{"compound": "Ca2 N2 P2 Sn1 Zr1", "space_group": "P2/m, #10", "method": "MACE-MPA-0 (machine-learned potential)", "volume of the unit cell [Å³]": 144.7, "number of atoms in the cell": 8, "volume per atom [Å³]": 18.08}
{"compound": "wurtzite InSb", "space_group": "P63mc", "method": "PET-OMat-S (machine-learned potential)", "unit cell volume [Å³]": 146.1, "number of atoms in the cell": 4, "volume per atom [Å³]": 36.53}
{"compound": "K1 N2 Nb1", "space_group": "I-42d, #122", "method": "HSE06 hybrid DFT", "unit-cell volume [Å³]": 293.1, "number of formula units Z": 4}
{"compound": "PrNiO3 perovskite", "space_group": "Pnma, #62", "method": "r2SCAN meta-GGA", "volume of the unit cell (20 atoms) [Å³]": 222.8}
{"compound": "Cu1 La2 O6 Ti1", "space_group": "C2/c, #15", "method": "HSE06 hybrid DFT", "unit-cell volume (80 atoms) [Å³]": 1018}
{"compound": "Ag1 Er2 Pd1", "space_group": "P4/mmm, #123", "method": "DFT (PBEsol)", "conventional cell volume (Z = 1) [Å³]": 86.54, "volume per atom [Å³]": 21.64}
{"compound": "Sr2TaSnO6", "space_group": "P4/mmm", "method": "DFT (PBE)", "unit-cell volume [Å³]": 142.9, "number of formula units Z": 1}
{"compound": "Ga1 Hf2 Nb1 O8", "space_group": "I-42m, #121", "method": "DFT (PBEsol)", "conventional cell volume (Z = 2) [Å³]": 251.8}